Calculated properties

| crystal | symmetry | case | theory | remark | result |
|---|---|---|---|---|---|
| chalcopyrite copper gallium diselenide | - | n-type carriers | r2SCAN with spin–orbit coupling | The undoped crystal's own electrons and holes change the coefficient by 10 μV/K or more up to 10¹⁸ per cm³ at 900 K, and the second set's often at heavier doping and lower temperature too. Those values hang on the gap, and on giving electrons and holes the same relaxation time. r2SCAN usually makes a gap too narrow. HSE06 gives these bands a gap of 1.30 eV | thermopower at 600 K for a doping level of 1e+18 cm⁻³ -275 μV K⁻¹; thermopower at 600 K for a doping level of 1e+19 cm⁻³ -116 μV K⁻¹ |
| CaAg4F6 | P1, no. 1 | hole transport | HSE06 with spin–orbit coupling | The holes are so heavy that they may hop rather than move in bands, which the calculation assumes | thermopower at 600 K for a doping level of 1e+18 cm⁻³ 815 μV K⁻¹; thermopower at 600 K for a doping level of 1e+19 cm⁻³ 617 μV K⁻¹; thermopower at 600 K for a doping level of 1e+20 cm⁻³ 418 μV K⁻¹; thermopower at 600 K for a doping level of 1e+21 cm⁻³ 218 μV K⁻¹ |
| Ge2S3 | Pnma, no. 62 | n-type carriers | HSE06 with spin–orbit coupling | - | thermopower at 600 K for a doping level of 1e+18 cm⁻³ -670 μV K⁻¹; thermopower at 600 K for a doping level of 1e+19 cm⁻³ -472 μV K⁻¹; thermopower at 600 K for a doping level of 1e+20 cm⁻³ -274 μV K⁻¹; thermopower at 600 K for a doping level of 1e+21 cm⁻³ -91 μV K⁻¹ |
| KSn2Cl5 | I4/mcm | electrons | HSE06 with spin–orbit coupling | - | thermopower at 600 K for a doping level of 1e+18 cm⁻³ -615 μV K⁻¹; thermopower at 600 K for a doping level of 1e+19 cm⁻³ -417 μV K⁻¹; thermopower at 600 K for a doping level of 1e+20 cm⁻³ -231 μV K⁻¹; thermopower at 600 K for a doping level of 1e+21 cm⁻³ -113 μV K⁻¹ |
| C14H10CdN6S2 | P-1 | electrons | r2SCAN with spin–orbit coupling | - | thermopower at 600 K for a doping level of 1e+18 cm⁻³ -707 μV K⁻¹; thermopower at 600 K for a doping level of 1e+19 cm⁻³ -509 μV K⁻¹; thermopower at 600 K for a doping level of 1e+20 cm⁻³ -309 μV K⁻¹; thermopower at 600 K for a doping level of 1e+21 cm⁻³ -102 μV K⁻¹ |
| Li2MgSi | P-43m, no. 215 | hole transport | r2SCAN with spin–orbit coupling | The undoped crystal's own electrons and holes change the coefficient by 10 μV/K or more up to 10¹⁹ per cm³ at 600 K and up to 10²⁰ at 900 K, and the second set's often at heavier doping and lower temperature too. Those values hang on the gap, and on giving electrons and holes the same relaxation time. r2SCAN usually makes a gap too narrow. HSE06 gives these bands a gap of 0.49 eV | thermopower at 600 K for a doping level of 1e+18 cm⁻³ 167 μV K⁻¹; thermopower at 600 K for a doping level of 1e+19 cm⁻³ 355 μV K⁻¹; thermopower at 600 K for a doping level of 1e+20 cm⁻³ 264 μV K⁻¹; thermopower at 600 K for a doping level of 1e+21 cm⁻³ 92 μV K⁻¹ |
| CsAlMo2O8 | P-3m1 | electrons | r2SCAN with spin–orbit coupling | The electrons are so heavy that they may hop rather than move in bands, which the calculation assumes | thermopower at 600 K for a doping level of 1e+18 cm⁻³ -813 μV K⁻¹; thermopower at 600 K for a doping level of 1e+19 cm⁻³ -615 μV K⁻¹; thermopower at 600 K for a doping level of 1e+20 cm⁻³ -416 μV K⁻¹; thermopower at 600 K for a doping level of 1e+21 cm⁻³ -219 μV K⁻¹ |
| HgGeSe | C2/m, no. 12 | hole transport | r2SCAN with spin–orbit coupling | The undoped crystal's own electrons and holes change the coefficient by 10 μV/K or more up to 10²⁰ per cm³ at 300 K, up to 10²⁰ at 600 K and up to 10²⁰ at 900 K, and the second set's often at heavier doping and lower temperature too. Those values, of which some even have their sign reversed, hang on the overlap, and on giving electrons and holes the same relaxation time. r2SCAN can close a real gap. HSE06 gives these bands no gap | thermopower at 600 K for a doping level of 1e+18 cm⁻³ -31 μV K⁻¹; thermopower at 600 K for a doping level of 1e+19 cm⁻³ -31 μV K⁻¹; thermopower at 600 K for a doping level of 1e+20 cm⁻³ -27 μV K⁻¹; thermopower at 600 K for a doping level of 1e+21 cm⁻³ 20 μV K⁻¹ |
| ZnSnF4 | P-1, no. 2 | hole transport | r2SCAN with spin–orbit coupling | - | thermopower at 600 K for a doping level of 1e+18 cm⁻³ 690 μV K⁻¹; thermopower at 600 K for a doping level of 1e+19 cm⁻³ 492 μV K⁻¹; thermopower at 600 K for a doping level of 1e+20 cm⁻³ 295 μV K⁻¹; thermopower at 600 K for a doping level of 1e+21 cm⁻³ 111 μV K⁻¹ |
| ordered Mg0.5Zn0.5O | P3m1, no. 156 | hole transport | r2SCAN with spin–orbit coupling | - | thermopower at 600 K for a doping level of 1e+18 cm⁻³ 763 μV K⁻¹; thermopower at 600 K for a doping level of 1e+19 cm⁻³ 565 μV K⁻¹; thermopower at 600 K for a doping level of 1e+20 cm⁻³ 368 μV K⁻¹; thermopower at 600 K for a doping level of 1e+21 cm⁻³ 175 μV K⁻¹ |
| orthorhombic lithium titanyl phosphate | - | hole transport | r2SCAN with spin–orbit coupling | - | thermopower at 600 K for a doping level of 1e+18 cm⁻³ 763 μV K⁻¹; thermopower at 600 K for a doping level of 1e+19 cm⁻³ 565 μV K⁻¹; thermopower at 600 K for a doping level of 1e+20 cm⁻³ 367 μV K⁻¹; thermopower at 600 K for a doping level of 1e+21 cm⁻³ 172 μV K⁻¹ |
| zinc hydrogen sulfate | P21/c, no. 14 | hole transport | HSE06 with spin–orbit coupling | - | thermopower at 600 K for a doping level of 1e+18 cm⁻³ 729 μV K⁻¹; thermopower at 600 K for a doping level of 1e+19 cm⁻³ 531 μV K⁻¹; thermopower at 600 K for a doping level of 1e+20 cm⁻³ 335 μV K⁻¹; thermopower at 600 K for a doping level of 1e+21 cm⁻³ 155 μV K⁻¹ |
| BaCaPb | Pnma, no. 62 | n-type carriers | HSE06 with spin–orbit coupling | - | thermopower at 600 K for a doping level of 1e+18 cm⁻³ -224 μV K⁻¹; thermopower at 600 K for a doping level of 1e+19 cm⁻³ -261 μV K⁻¹; thermopower at 600 K for a doping level of 1e+20 cm⁻³ -117 μV K⁻¹; thermopower at 600 K for a doping level of 1e+21 cm⁻³ -75 μV K⁻¹ |
| Pd3TlH | Pm-3m | electrons | r2SCAN with spin–orbit coupling | The undoped crystal's own electrons and holes change the coefficient by 10 μV/K or more up to 10²¹ per cm³ at 300 K, up to 10²¹ at 600 K and up to 10²¹ at 900 K, and the second set's often at heavier doping and lower temperature too. Those values, of which some even have their sign reversed, hang on the overlap, and on giving electrons and holes the same relaxation time. r2SCAN can close a real gap. HSE06 gives these bands no gap | thermopower at 600 K for a doping level of 1e+18 cm⁻³ 17 μV K⁻¹; thermopower at 600 K for a doping level of 1e+19 cm⁻³ 16 μV K⁻¹; thermopower at 600 K for a doping level of 1e+20 cm⁻³ 16 μV K⁻¹; thermopower at 600 K for a doping level of 1e+21 cm⁻³ 12 μV K⁻¹ |
| Pd2Sc2O7 | Fd-3m | holes | r2SCAN with spin–orbit coupling | - | thermopower at 600 K for a doping level of 1e+18 cm⁻³ 815 μV K⁻¹; thermopower at 600 K for a doping level of 1e+19 cm⁻³ 616 μV K⁻¹; thermopower at 600 K for a doping level of 1e+20 cm⁻³ 418 μV K⁻¹; thermopower at 600 K for a doping level of 1e+21 cm⁻³ 222 μV K⁻¹ |
| NbSeCl3 | P2/c, no. 13 | hole transport | HSE06 with spin–orbit coupling | - | thermopower at 600 K for a doping level of 1e+18 cm⁻³ 668 μV K⁻¹; thermopower at 600 K for a doping level of 1e+19 cm⁻³ 470 μV K⁻¹; thermopower at 600 K for a doping level of 1e+20 cm⁻³ 275 μV K⁻¹; thermopower at 600 K for a doping level of 1e+21 cm⁻³ 99 μV K⁻¹ |
| Bi12SnO20 | I23, no. 197 | hole transport | HSE06 with spin–orbit coupling | - | thermopower at 600 K for a doping level of 1e+18 cm⁻³ 703 μV K⁻¹; thermopower at 600 K for a doping level of 1e+19 cm⁻³ 505 μV K⁻¹; thermopower at 600 K for a doping level of 1e+20 cm⁻³ 310 μV K⁻¹; thermopower at 600 K for a doping level of 1e+21 cm⁻³ 141 μV K⁻¹ |
| NiSi3P4 | I-42m | holes | HSE06 with spin–orbit coupling | - | thermopower at 600 K for a doping level of 1e+18 cm⁻³ 635 μV K⁻¹; thermopower at 600 K for a doping level of 1e+19 cm⁻³ 439 μV K⁻¹; thermopower at 600 K for a doping level of 1e+20 cm⁻³ 254 μV K⁻¹; thermopower at 600 K for a doping level of 1e+21 cm⁻³ 114 μV K⁻¹ |
| ordered Mg0.125Cd0.875O | P3m1, no. 156 | n-type carriers | HSE06 with spin–orbit coupling | - | thermopower at 600 K for a doping level of 1e+18 cm⁻³ -386 μV K⁻¹; thermopower at 600 K for a doping level of 1e+19 cm⁻³ -198 μV K⁻¹; thermopower at 600 K for a doping level of 1e+20 cm⁻³ -65 μV K⁻¹ |
| delafossite SmCuO2 | - | hole transport | r2SCAN with spin–orbit coupling | - | thermopower at 600 K for a doping level of 1e+18 cm⁻³ 876 μV K⁻¹; thermopower at 600 K for a doping level of 1e+19 cm⁻³ 678 μV K⁻¹; thermopower at 600 K for a doping level of 1e+20 cm⁻³ 480 μV K⁻¹; thermopower at 600 K for a doping level of 1e+21 cm⁻³ 288 μV K⁻¹ |
| BaAu2GeSeS3 | P1, no. 1 | n-type carriers | HSE06 with spin–orbit coupling | - | thermopower at 600 K for a doping level of 1e+18 cm⁻³ -489 μV K⁻¹; thermopower at 600 K for a doping level of 1e+19 cm⁻³ -298 μV K⁻¹; thermopower at 600 K for a doping level of 1e+20 cm⁻³ -140 μV K⁻¹; thermopower at 600 K for a doping level of 1e+21 cm⁻³ -53 μV K⁻¹ |
| 8H-ZnS | P63mc | electrons | r2SCAN with spin–orbit coupling | - | thermopower at 600 K for a doping level of 1e+18 cm⁻³ -379 μV K⁻¹; thermopower at 600 K for a doping level of 1e+19 cm⁻³ -195 μV K⁻¹ |
| TlAlO2 | Fd-3m, no. 227 | n-type carriers | HSE06 with spin–orbit coupling | - | thermopower at 600 K for a doping level of 1e+18 cm⁻³ -492 μV K⁻¹; thermopower at 600 K for a doping level of 1e+19 cm⁻³ -299 μV K⁻¹; thermopower at 600 K for a doping level of 1e+20 cm⁻³ -148 μV K⁻¹; thermopower at 600 K for a doping level of 1e+21 cm⁻³ -135 μV K⁻¹ |
| orthorhombic-I zirconia | Pbca, no. 61 | n-type carriers | HSE06 with spin–orbit coupling | - | thermopower at 600 K for a doping level of 1e+18 cm⁻³ -684 μV K⁻¹; thermopower at 600 K for a doping level of 1e+19 cm⁻³ -486 μV K⁻¹; thermopower at 600 K for a doping level of 1e+20 cm⁻³ -293 μV K⁻¹; thermopower at 600 K for a doping level of 1e+21 cm⁻³ -126 μV K⁻¹ |